Simulation summary

compound  space group  system  method  result
NiSi64  P-43m  electrons  HSE06 + SOC  Seebeck coefficient at 300 K (doping 1e+18 per cm³) -435 μV/K; Seebeck coefficient at 300 K (doping 1e+19 per cm³) -258 μV/K; Seebeck coefficient at 300 K (doping 1e+20 per cm³) -107 μV/K; Seebeck coefficient at 300 K (doping 1e+21 per cm³) -40 μV/K
SrMgPd2Al  I-4m2  -  DFT (r2SCAN)  mean Bader charge (Sr) 1.38 e; mean Bader charge (Mg) 1.51 e; mean Bader charge (Pd) -2.04 e; mean Bader charge (Al) 1.19 e
Li3Pb2NpS6  C2/m  -  DFT (r2SCAN)  electron density of states mass 14 m_e; effective density of conduction states at 300 K 1.3e+21 per cm³; distance to the next conduction band of its spin 0.00 eV; hole mass 1.6 m_e; hole density of states mass 1.7 m_e; effective density of valence states at 300 K 5.6e+19 per cm³
Fe3Al2Si4  Cmcm  -  DFT (r2SCAN)  phonon-limited resistivity at 300 K 18.4 μΩ cm
PdNiF6  R-3  (10-10)-oriented surface, thickness t = 7.1 Å  hybrid DFT (HSE06)  surface electron affinity 7.86 eV
Pd6Au5Ge  Immm  -  DFT (r2SCAN)  permittivity at 633 nm (ε1) -8.4; permittivity at 633 nm (ε2) 18
Pd8Te  I4/mmm  +2% axial strain along [001] at fixed cross-section  hybrid DFT (HSE06)  calculated band gap 0.00 eV
ScHf3Al8  P3m1  -  DFT (r2SCAN)  calculated band gap with spin-orbit coupling 0.00 eV
Sr2Cu3ZnSn4  P-4m2  neutral Zn-on-Sn antisite defect (site 3 of 3), calculated in a cell of 30 atoms  DFT-PBEsol  density of states within about 0.4 eV of the Fermi level 0.387 states/eV per atom
CrNb2Te4  C2/m  -  DFT (r2SCAN)  quadrupole coupling size (Nb) 24.9 MHz; highest NQR line (Nb) 4.14 MHz
GaAlNP  P3m1  -  SevenNet-l3i5 (machine-learned potential)  volume 15.5 Å³/atom
Ag6W3O8(TeO3)4  C2/c  -  DFT (r2SCAN)  calculated least direct gap 2.80 eV; calculated band gap with spin-orbit coupling 2.69 eV